Na2CdTe in Fm-3m / r2SCAN+rVV10 / magnetic moment: 0.00 μB per formula unit
PtGeAs in P2<sub>1</sub>3 / r²SCAN / magnetic moment: 0.00 μB/formula unit
zincblende gallium(III) antimonide / r2SCAN+rVV10 / magnetic moment: 0.00 μB per formula unit
Mo4CoGaS8 in F-43m / GGA-PBEsol (remark: another spin order may be lower) / magnetic moment: 1.83 μB/formula unit